Calculated properties

Hf4IrAg (P4/mmm) by GGA-PBEsol => calculated band gap 0.00 eV
FeSi (Pm$\bar{3}$m), (001) in-plane biaxial strain of +3% by r²SCAN => volume 10.6 Å³ per atom
LaBiCu2O2Te2 (P4mm) by HSE06 (remark: without LO-TO splitting) => highest zone-center phonon 407 cm⁻¹
EuIn$_{4}$ (C2/m) by r²SCAN => unscreened plasma energy of free electrons 3.21 eV, least unscreened plasma energy over polarisations 3.06 eV, lowest plasmon 11.31 eV, plasmonic quality −ε1/ε2 at 633 nm 0.14, sunlight absorbed by an opaque piece 35 %, daylight through a 10 nm film 14 %
Mg$_{2}$HfZr$_{3}$In$_{6}$ (I4mm) by GGA-PBEsol => volume 21.4 Å³ per atom
MnI2 (P-3m1) by r2SCANh => formation energy -0.95 eV per atom; vs measured: formation enthalpy -59.3 kcal/mol (298 K)
Hf4Fe2In5 (P2/m) by r²SCAN => sizes of spin moments (with spin-orbit coupling, Hf) 0.14 μB, sizes of spin moments (with spin-orbit coupling, Fe) 1.47 μB, net spin moment (with spin-orbit coupling) 1.70 μB per formula unit
CaPu$_{2}$Br$_{6}$ (C2/m) by r2SCAN+rVV10 => electron density of states mass 0.51 m_e, effective density of conduction states at 300 K 9.3e+18 per cm³, distance to the next conduction band of its spin 0.08 eV, distance to the conduction bottom of the other spin 0.74 eV, hole mass 24 m_e, hole density of states mass 16 m_e